[r2SCAN] CuNa4O4 (Cmcm): maximum magnetic moment on an individual atom = 1.07 μB, μ0M = 0.00 T, FM stabilisation energy against the most favourable competing order = -18 meV per magnetic atom
[r2SCAN] MnV3N (Pm-3m): maximum magnetic moment on an individual atom = 3.55 μB, μ0M = 0.07 T, abs((N_↑ − N_↓)/(N_↑ + N_↓)) at EF = 41 %, FM stabilisation energy against the most favourable competing order = 5 meV per magnetic atom
[r2SCAN] Rb2CuF4 (I4/mmm): maximum magnetic moment on an individual atom = 0.75 μB, μ0M = 0.00 T, FM stabilisation energy against the most favourable competing order = -1 meV per magnetic atom
[r2SCAN+rVV10] PdNa6I6Br2 (Fm-3m): maximum magnetic moment on an individual atom = 1.00 μB, μ0M = 0.00 T, FM stabilisation energy against the most favourable competing order = -27 meV per magnetic atom